Simulation summary

| compound | symmetry | case | method | remark | result |
|---|---|---|---|---|---|
| SrAg(CO3)2 | C2/c | - | r²SCAN | - | E_hull 69 meV per atom; cohesion energy 5.32 eV atom⁻¹; ρ 3.86 g/cm³ |
| BiO2 (bismuth tetroxide) | No. 15 | - | r2SCAN+rVV10 | - | bulk modulus B 93 GPa |
| Hf2NbSe6 | C2/m | - | r2SCAN+rVV10 | - | ωp 2.12 eV; RMS Fermi velocity 3.42 ×10⁵ m/s; ρλ 41.9 ×10⁻¹⁶ Ω m²; minimum plasma frequency 0.68 eV; largest principal value of ωp 3.15 eV; ρλ product along the best axis 22.4 ×10⁻¹⁶ Ω m² |
| LaMg2Ni9 | R-3m | - | r²SCAN | - | absolute ratio of negative- to positive-Grüneisen mode contributions to thermal expansion at 300 K, calculated with r²SCAN 0.00 %; mean linear thermal expansion coefficient at 300 K within the full quasi-harmonic approximation (r2SCAN) 12.5 10⁻⁶/K |
| CuC4NH3I | No. 2 | isolated sheet, thickness of 2 layers | rev-vdW-DF2 | - | cleavage energy Ecl 0.25 J/m2 |
| C20H17ClN2O4 | No. 1 | at a pressure of 2 GPa | HSE06+D3 | - | calculated min. direct gap 4.165 eV |
| SrSnSe3 | No. 62 | - | r2SCAN+rVV10 | - | specific heat at constant volume at 298 K 0.272 J/g·K |
| BaMnTaO5 | No. 2 | - | r2SCAN+U | - | site magnetic moment (max.) 3.30 μB; saturation magnetic polarisation Js 0.00 T; energy of the lowest non-ferromagnetic order relative to the ferromagnetic state -25 meV per magnetic atom |
| TaMo5Ir2 | No. 115 | - | vdW-DF | doubtful: it includes the strain energy of another functional's geometry | ΔEf -0.15 eV atom⁻¹ |
| PtPdSi | P4/nmm | - | r²SCAN | - | ρλ along the c-axis 43.66 10⁻¹⁶ Ω m² |
| La4O4SeS2 | No. 38 | T/K = 300 | r²SCAN | - | κ_lat (a axis) 6.9 W/(m K); phonon thermal conductivity along b 8.0 W/(m K); κL,c 3.9 W/(m K) |
| In2ThBr6 | C2/c | - | r2SCAN+rVV10 shifted to the HSE06 gap | - | refractive index extrapolated to infinite wavelength 2.22; electronic part of the relative permittivity (εel) 4.93; n at 589 nm 2.33; Δn(λ → ∞) 0.048; Δn at 589 nm 0.057; V-number 14 |